r2SCAN predicts that YSeF (P-6m2) has an energy offset between the first and second valence bands of 0.00 eV.